Calculated properties

When a (201) slab of β-barium hexafluorozirconate (terminated by 4 F over 2 F, from the bulk band edges) is calculated with r2SCAN, the conduction band minimum below the vacuum level is 1.83 eV.